Simulation summary

potassium sodium copper oxide KNa2CuO2 (I4mm, No. 107); r2SCAN (remark: signs depend on the cell's orientation); linear electro-optic coefficient r33 -1.37 pm/V; linear electro-optic coefficient r51 0.34 pm/V; linear electro-optic coefficient r13 -0.16 pm/V
Sc4Pt3Cu intermetallic (R-3m, No. 166), (Cu_Pt + Pt_Cu) defect complex, charge: 0; r2SCAN; ΔE for site exchange of a nearby atom pair 0.06 eV
thallium plutonium chloride Tl2PuCl6 (C2/m, No. 12); r2SCAN+rVV10 (remark: has imaginary modes; without LO-TO splitting); highest-frequency Γ mode without LO–TO splitting 304 cm^-1
Sr3In5 intermetallic (Cmcm, No. 63); r2SCAN; energy below which phonons contribute half of the electrical resistivity at 77 K 10 meV
tau-MnAl (P4/mmm, No. 123), (110) biaxial strain, ε = -2.4%; PBEsol; net spin moment 1.10 μ_B/atom
cesium aluminum antimonide Cs3AlSb2 (Ibam, No. 72); r2SCAN+rVV10; dNN(Al–Sb) 2.76 Å; nearest-neighbour Cs–Cs distance 3.68 Å; dNN(Cs–Sb) 3.70 Å
Mn2FeIn intermetallic (P4/mmm, No. 123); HSE06 (remark: doubtful: this method may have relaxed the cell to another structure than the given one); wavenumber of the lowest-lying optical phonon at the Brillouin zone centre (negative if imaginary) 137.8 cm^-1
zinc titanium oxide ZnTiO3 (Cmc2_1, No. 36); MACE-MPA-0 (machine-learned potential); atomic volume 11.0 Å³ per atom
Pd15Cu4In intermetallic (P4/mmm, No. 123); r2SCAN; dNN(Pd–Cu) 2.70 Å; nearest-neighbour Pd–Pd distance 2.70 Å; dNN(Pd–In) 2.75 Å
magnesium cadmium sulfide MgCdS2 (R3m, No. 160), +0.5% uniaxial deformation along [0001]; HSE06; calculated energy gap 2.95 eV
Sn2PtSSe5 (P3m1); rVV10; bulk modulus 41 GPa
Ba2CaGa intermetallic (P4/mmm, No. 123); r2SCAN; rigidity modulus 11.1 GPa; Young's modulus 27.3 GPa; Poisson ratio (ν) 0.22; volumetric mass density 3.66 g/cc; hydrostatic bulk modulus 16.1 GPa; universal anisotropy index A^U 0.51
Ce(OH)2F (P21/m); r2SCAN+U shifted to the HSE06 gap; absorption threshold for vertical transitions at α = 1 μm⁻¹ 3.79 eV; calculated absorption edge offset above Eg 0.02 eV; absorption threshold for vertical transitions at α = 10 μm⁻¹ 6.98 eV; 589 nm absorption coefficient due to k-conserving transitions 0.00 per μm; ideal solar cell efficiency for a 0.5 μm thick absorber with direct absorption only 0.2 %
barium gallium hafnium oxide Ba3Ga2HfO8 (P-3m1, No. 164), p-type transport; r2SCAN + SOC (remark: The holes are so heavy that they may hop rather than move in bands, which the calculation assumes); absolute Seebeck coefficient S(T = 900 K) at doping level N = 1e+18 cm⁻³ 826 μV/K; absolute Seebeck coefficient S(T = 900 K) at doping level N = 1e+19 cm⁻³ 628 μV/K; absolute Seebeck coefficient S(T = 900 K) at doping level N = 1e+20 cm⁻³ 430 μV/K; absolute Seebeck coefficient S(T = 900 K) at doping level N = 1e+21 cm⁻³ 232 μV/K
TaPd3/ZnO(10-10) interface; r2SCAN with HSE06 band edges (remark: this method failed its lab check); Schottky barrier height for electrons -0.14 eV; Schottky barrier height for holes 2.64 eV
TaIr3(100) [Pm-3m] on top of SrTiO3(100) [Pm-3m]; r2SCAN+rVV10 (remark: this method failed a lab check: work of separation); work of separation (WoS) 3.54 J m-2
Sc3FeGa3Sn2 intermetallic (P-62m, No. 189); r2SCAN + SOC; anisotropy constant K 0.088 MJ/m³; magnetic anisotropy energy (MAE) 0.095 meV per magnetic atom
C16H17NO2 (P-1, No. 2); r2SCAN+rVV10; electron band mass 7.90 m0
BaNiIn (P21/m); r2SCAN+rVV10; unscreened plasma energy of the conduction electrons 2.91 eV; minimum unscreened ħω_p over polarizations 1.93 eV; lowest plasmon energy 9.74 eV; plasmonic FOM (−Re ε/Im ε) at 633 nm 0.00; solar absorptivity of the opaque material 46 %; visible transmittance T_vis at a film thickness of 10 nm 33 %
eta-Zr4Pd2O, neutral zirconium vacancy (V_Zr), Wyckoff position 48f (0.44, 0.12, 0.12), in the Zr-rich limit; r2SCAN; defect formation energy without geometry optimisation 2.37 eV
SrPt2Au4 intermetallic (I4/mmm, No. 139); r2SCAN; real part of the dielectric constant at a wavelength of 633 nm -4.1; imaginary relative permittivity (2nk) at 633 nm 18
Sr3CaLi2 (P4/mmm); SevenNet-0 (machine-learned potential); ΔHf 0.02 eV per atom
Nb5B2S2 (Cmce); r2SCAN; EFG tensor eigenvalue Vzz for B 0.35 ×10²¹ V/m²; ηQ(B) 0.46; B quadrupolar coupling constant CQ (absolute value) 0.348 MHz; max. NQR freq. (B) 0.180 MHz; EFG tensor eigenvalue Vzz for S 3.88 ×10²¹ V/m²; ηQ(S) 0.66
SrV4O8 (C2/m), (11-2) surface, ending in 2 O over 2 V; r2SCAN; site-projected magnetic moment of the outermost V atoms 1.00 μ_B